| compound | symmetry | method | B/G | longitudinal speed of sound [km/s] | v$_{t}$ [km/s] | average acoustic velocity [km/s] | θ$_{D}$ [K] | glass limit of κ$_{lat}$ [W/(m K)] |
|---|---|---|---|---|---|---|---|---|
| CsKNa$_{2}$Li$_{12}$Si$_{4}$O$_{16}$ | I4/m | r2SCAN | 1.68 | 6.71 | 3.86 | 4.29 | 580 | 1.7 |